At the MACE-MPA-0+D3(BJ) (machine-learned potential) level, Rb2NaAgTiTe4 (C222) shows a lowest optical phonon at the zone centre (negative if imaginary) of 17.19 cm⁻¹.

At the a dielectric-dependent hybrid+SOC level, the junction between KTaO3 and PbHf0.5Sn0.5O3 on a (001) BiInO3 substrate shows a hole barrier from the first layer into the second of -0.522 eV, a calculated first layer's gap of 3.552 eV and a calculated second layer's gap of 3.574 eV.

At the DFT-PBEsol level, cubic Laves phase Cr2Ta (+2% uniaxial strain along [111]) shows a lowest optical phonon at the zone centre (negative if imaginary) of 146.8 cm⁻¹.

At the DFT-r2SCAN level, SrCa19 (P4/mmm) shows a states at the Fermi level per eV per atom of its element (Sr 4d) of 1.30 and a states at the Fermi level per eV per atom of its element (Ca 3d) of 0.87.

According to DFT-r2SCAN, Ni2Th3B2C3 (I4/mmm) has a states at the Fermi level of 0.44 per eV per atom.

According to DFT-r2SCAN, the (010) surface of ScSbTe3 (Pnma) (6.3 Å film) has a surface energy of 0.5 J/m2.

At the DFT-r2SCAN level, Ni4YbP2 (P42/mnm) shows a band centre from the Fermi level (filled shells, P 3p) of -5.00 eV.

At the r²SCAN, against HSE06's band edges level, K at the Ba position in Bi2BaO6 (P-31m) shows a defect's donor level, below the conduction-band bottom of 1.99 eV, a defect's acceptor level, above the valence-band top of 0.96 eV and a defect's deepest level, from the nearer band edge of 0.96 eV.

At the DFT-HSE06 level, SnAu3Pt4 (I4/mmm) (on the lattice of Pt4Cu3Sn) shows a calculated band gap of 0.0 eV.

According to DFT-HSE06, C18H22N2O6 (C2) has a calculated band gap of 2.4 eV.

According to r²SCAN+rVV10, amorphous SiAlZrON (32.9 at.% Si, 4.9 at.% Al, 2.8 at.% Zr, 20.2 at.% O and 39.2 at.% N) (remark: a learned potential made the glass) has a harmonic heat capacity (500 K) of 0.896 J/(g K) and a harmonic heat capacity (600 K) of 0.957 J/(g K).

At the r²SCAN+rVV10 level, Tl2RaPo2 (R-3m) shows a nearest neighbours (Tl–Po) of 3.33 Å and a nearest neighbours (Ra–Po) of 3.64 Å.

At the OFR2 level, Mg7In2 (P-31m) (remark: doubtful) shows a density of states within about 0.2 eV of the Fermi level of 0.335 states/eV per atom.

According to r²SCAN+U, GaFeNiO4 (Imma) (at 600 K) has a lattice thermal conductivity within one 100 nm grain (a) of 6.6 W/(m K), a lattice thermal conductivity within one 100 nm grain (b) of 7.5 W/(m K) and a lattice thermal conductivity within one 100 nm grain (c) of 6.9 W/(m K).

According to r²SCAN with HSE06 band edges, interstitial O in Sr7Hf(BO3)6 (R-3) (remark: further charges may be stable) has a transition level above valence band (0/-1) of 2.19 eV, a transition level below conduction band (0/-1) of 3.93 eV, a transition level above valence band (-1/-2) of 2.69 eV and a transition level below conduction band (-1/-2) of 3.44 eV.

According to DFT-r2SCAN, KLiS (P4/nmm) has an electron density of states mass of 0.38 m_e, an effective density of conduction states at 300 K of 5.8e+18 per cm³, a distance to the next conduction band of 0.72 eV, a hole mass of 1.6 m_e, a hole density of states mass of 4.2 m_e and an effective density of valence states at 300 K of 2.2e+20 per cm³.

At the DFT-r2SCAN level, double perovskite RuLa2LiO6 (at 300 K) shows a frequency below which heat is carried in 100 nm grains (50%) of 56 cm-1 and a frequency below which heat is carried in 100 nm grains (90%) of 178 cm-1.

According to DFT-r2SCAN, GaInNi2 (P63/mmc) has a mean interband ε2 from 800 to 2500 nm of 16.

According to DFT-r2SCAN, Zn2MoTi5 (I4/mmm) has a volume of 16 Å³/atom.

At the r²SCAN shifted to the HSE06 gap level, Sr5AgO6 (C2/m) shows a refractive index at long wavelengths of 2.17, an electronic permittivity of 4.72, a refractive index at 589 nm of 3.22, a birefringence at long wavelengths of 0.444, a birefringence at 589 nm of 1.815 and an onset of direct absorption at 1 per μm of 1.54 eV.

According to DFT-r2SCAN, Zr2Mo (C2/m) has a net moment of 0.3 μB/atom.

At the DFT-r2SCAN level, GaZn2AsO6 (C2/c) shows a strongest infrared line of 535 cm-1, a strongest infrared line's intensity of 1073 km/mol, a total infrared intensity of 6376 km/mol and a highest polar longitudinal frequency of 781 cm-1.

According to MACE-MPA-0 (machine-learned potential), Sc3PO2 (C2/c) has an energy of formation of -2.5 eV/atom.

According to DFT-r2SCAN, Ag3Li (I4/mmm) has a bulk modulus of 76 GPa.